Calculated properties

formula, symmetry, theory, unit cell volume [Å³], number of atoms in the cell
spinel Cr2HgSe4, -, optB88-vdW, 1289, 56
Cs5Ag2F8, Immm, PBE, 860.7, 30